First-principles data

| Crystal | Symmetry | Method | Remark | Energy of formation [eV per atom] |
|---|---|---|---|---|
| Bi<sub>3</sub>Cs<sub>3</sub>SSe<sub>3</sub>Te<sub>2</sub> | Cm, monoclinic | r2SCAN+rVV10 | - | -0.86 |
| As<sub>4</sub>HgSi<sub>2</sub>Zn | I-42m, tetragonal | r2SCAN+rVV10 | - | -0.08 |
| AgGa<sub>2</sub>MnTe<sub>4</sub> | I-42m, tetragonal | LDA | doubtful: it includes the strain energy of another functional's geometry | -0.04 |
| BeHg<sub>4</sub>S<sub>4</sub>Te | R3m, rhombohedral | vdW-DF3-opt2 | - | -0.23 |